DFT results

Q: What does r2SCAN give for the (100) surface of AgAsS (Pnma) (ending in Ag over S)?
A: The tensile surface stress averaged over directions is -0.1 N/m.

Task: estimate the r2SCAN result for Nb₂₁S₈ (100) (#87) (outermost layer Nb, subsurface S).
Answer: tensile surface stress averaged over directions 1.1 N/m